Mg8Pd2In [C2/m] | r²SCAN | 11 component of the elastic stiffness tensor in Voigt notation 69.4 GPa | 12 component of the elastic stiffness tensor in Voigt notation 28.1 GPa | 13 component of the elastic stiffness tensor in Voigt notation 38.0 GPa | 22 component of the elastic stiffness tensor in Voigt notation 102 GPa | 23 component of the elastic stiffness tensor in Voigt notation 47.2 GPa | 33 component of the elastic stiffness tensor in Voigt notation 96.8 GPa
NH4VP2O7 [#14] | r2SCAN+U | 46 component of the elastic stiffness tensor in Voigt notation 0.2 GPa
Sc2NS [P63/mmc] | r²SCAN | 11 component of the elastic stiffness tensor in Voigt notation 282 GPa | 12 component of the elastic stiffness tensor in Voigt notation 79.0 GPa | 13 component of the elastic stiffness tensor in Voigt notation 79.0 GPa | 33 component of the elastic stiffness tensor in Voigt notation 304 GPa | 44 component of the elastic stiffness tensor in Voigt notation 116 GPa
NiAu6Zn [#123] | r²SCAN | 11 component of the elastic stiffness tensor in Voigt notation 197 GPa | 12 component of the elastic stiffness tensor in Voigt notation 122 GPa | 13 component of the elastic stiffness tensor in Voigt notation 143 GPa | 33 component of the elastic stiffness tensor in Voigt notation 182 GPa | 44 component of the elastic stiffness tensor in Voigt notation 35.0 GPa | 66 component of the elastic stiffness tensor in Voigt notation 17.1 GPa
SrCo2SbF8 [#2] | r2SCAN+U | 44 component of the elastic stiffness tensor in Voigt notation 22.0 GPa | 55 component of the elastic stiffness tensor in Voigt notation 36.0 GPa | 66 component of the elastic stiffness tensor in Voigt notation 24.9 GPa | 14 component of the elastic stiffness tensor in Voigt notation -4.9 GPa | 15 component of the elastic stiffness tensor in Voigt notation -6.4 GPa | 16 component of the elastic stiffness tensor in Voigt notation 0.1 GPa
MgCuP [#62] | r²SCAN | 44 component of the elastic stiffness tensor in Voigt notation 56.7 GPa | 55 component of the elastic stiffness tensor in Voigt notation 60.4 GPa | 66 component of the elastic stiffness tensor in Voigt notation 35.4 GPa
Y3ZrO6 [R-3] | r²SCAN | 15 component of the elastic stiffness tensor in Voigt notation 13.4 GPa
YSc3 [#194] | r²SCAN | 11 component of the elastic stiffness tensor in Voigt notation 96.8 GPa | 12 component of the elastic stiffness tensor in Voigt notation 38.9 GPa | 13 component of the elastic stiffness tensor in Voigt notation 21.6 GPa | 33 component of the elastic stiffness tensor in Voigt notation 106 GPa | 44 component of the elastic stiffness tensor in Voigt notation 31.9 GPa
CaZrGe2O7 [#5] | r²SCAN | 11 component of the elastic stiffness tensor in Voigt notation 218 GPa | 12 component of the elastic stiffness tensor in Voigt notation 86.1 GPa | 13 component of the elastic stiffness tensor in Voigt notation 103 GPa | 22 component of the elastic stiffness tensor in Voigt notation 172 GPa | 23 component of the elastic stiffness tensor in Voigt notation 111 GPa | 33 component of the elastic stiffness tensor in Voigt notation 202 GPa
Hf3NiPd2GaAl2 [#38] | r²SCAN | 11 component of the elastic stiffness tensor in Voigt notation 206 GPa | 12 component of the elastic stiffness tensor in Voigt notation 128 GPa | 13 component of the elastic stiffness tensor in Voigt notation 127 GPa | 22 component of the elastic stiffness tensor in Voigt notation 254 GPa | 23 component of the elastic stiffness tensor in Voigt notation 94.5 GPa | 33 component of the elastic stiffness tensor in Voigt notation 255 GPa
Sr4CoMn2O9 [P1] | r2SCAN+U | 45 component of the elastic stiffness tensor in Voigt notation -1.1 GPa | 46 component of the elastic stiffness tensor in Voigt notation 3.9 GPa | 56 component of the elastic stiffness tensor in Voigt notation 1.4 GPa
InSiO3 [#162] | r²SCAN | 11 component of the elastic stiffness tensor in Voigt notation 294 GPa | 12 component of the elastic stiffness tensor in Voigt notation 97.6 GPa | 13 component of the elastic stiffness tensor in Voigt notation 62.9 GPa | 33 component of the elastic stiffness tensor in Voigt notation 197 GPa | 44 component of the elastic stiffness tensor in Voigt notation 26.6 GPa | 15 component of the elastic stiffness tensor in Voigt notation -12.5 GPa
Mg3Ni4Ga2 [#12] | r²SCAN | 46 component of the elastic stiffness tensor in Voigt notation 13.4 GPa
Ca2Zn4AlSi3 [#115] | r²SCAN | 11 component of the elastic stiffness tensor in Voigt notation 126 GPa | 12 component of the elastic stiffness tensor in Voigt notation 53.5 GPa | 13 component of the elastic stiffness tensor in Voigt notation 36.2 GPa | 33 component of the elastic stiffness tensor in Voigt notation 171 GPa | 44 component of the elastic stiffness tensor in Voigt notation 43.5 GPa | 66 component of the elastic stiffness tensor in Voigt notation 41.9 GPa
Ba4ZnGa [#123] | r2SCAN+rVV10 | 11 component of the elastic stiffness tensor in Voigt notation 36.2 GPa | 12 component of the elastic stiffness tensor in Voigt notation 11.2 GPa | 13 component of the elastic stiffness tensor in Voigt notation 7.9 GPa | 33 component of the elastic stiffness tensor in Voigt notation 22.9 GPa | 44 component of the elastic stiffness tensor in Voigt notation 7.5 GPa | 66 component of the elastic stiffness tensor in Voigt notation 15.4 GPa
CaCr2P2 [I4/mmm] | r²SCAN | 11 component of the elastic stiffness tensor in Voigt notation 140 GPa | 12 component of the elastic stiffness tensor in Voigt notation 33.9 GPa | 13 component of the elastic stiffness tensor in Voigt notation 43.8 GPa | 33 component of the elastic stiffness tensor in Voigt notation 80.6 GPa | 44 component of the elastic stiffness tensor in Voigt notation 31.3 GPa | 66 component of the elastic stiffness tensor in Voigt notation 45.6 GPa
Sc3OsC4 [#12] | r²SCAN | 46 component of the elastic stiffness tensor in Voigt notation 2.1 GPa
Mn2Cu3Au4 [C2/m] | r²SCAN | 11 component of the elastic stiffness tensor in Voigt notation 198 GPa | 12 component of the elastic stiffness tensor in Voigt notation 121 GPa | 13 component of the elastic stiffness tensor in Voigt notation 104 GPa | 22 component of the elastic stiffness tensor in Voigt notation 173 GPa | 23 component of the elastic stiffness tensor in Voigt notation 130 GPa | 33 component of the elastic stiffness tensor in Voigt notation 186 GPa
Ba2PtIn3 [Cm] | r²SCAN | 46 component of the elastic stiffness tensor in Voigt notation 5.4 GPa
C6H20CuNiO16 [#2] | r2SCAN+U+rVV10 | 45 component of the elastic stiffness tensor in Voigt notation -0.5 GPa | 46 component of the elastic stiffness tensor in Voigt notation -1.6 GPa | 56 component of the elastic stiffness tensor in Voigt notation -1.6 GPa
MnGaF5 [#15] | r2SCAN+U | 11 component of the elastic stiffness tensor in Voigt notation 201 GPa | 12 component of the elastic stiffness tensor in Voigt notation 24.0 GPa | 13 component of the elastic stiffness tensor in Voigt notation 70.8 GPa | 22 component of the elastic stiffness tensor in Voigt notation 149 GPa | 23 component of the elastic stiffness tensor in Voigt notation 55.8 GPa | 33 component of the elastic stiffness tensor in Voigt notation 143 GPa
Ag3V4O12 [#1] | r²SCAN | 24 component of the elastic stiffness tensor in Voigt notation -5.2 GPa | 25 component of the elastic stiffness tensor in Voigt notation 0.1 GPa | 26 component of the elastic stiffness tensor in Voigt notation -10.3 GPa | 34 component of the elastic stiffness tensor in Voigt notation -12.7 GPa | 35 component of the elastic stiffness tensor in Voigt notation 16.9 GPa | 36 component of the elastic stiffness tensor in Voigt notation -1.1 GPa
Ti5TaC6 [C2/m] | r²SCAN | 46 component of the elastic stiffness tensor in Voigt notation 4.8 GPa
BaUTiO6 [#14] | r²SCAN | 44 component of the elastic stiffness tensor in Voigt notation 40.5 GPa | 55 component of the elastic stiffness tensor in Voigt notation 28.1 GPa | 66 component of the elastic stiffness tensor in Voigt notation 37.6 GPa | 15 component of the elastic stiffness tensor in Voigt notation -9.5 GPa | 25 component of the elastic stiffness tensor in Voigt notation -15.3 GPa | 35 component of the elastic stiffness tensor in Voigt notation -27.4 GPa